r²SCAN run on barium gold germanide BaAuGe₃ (I4mm) finished: unit cell volume (Z = 2) = 227.0 Å³